DFT results

rhombohedral BaSr$_{2}$Cu$_{3}$As$_{3}$ [No. 155] / GGA-PBEsol / volume of the conventional unit cell (hexagonal axes, 27 atoms) 610.4 Å³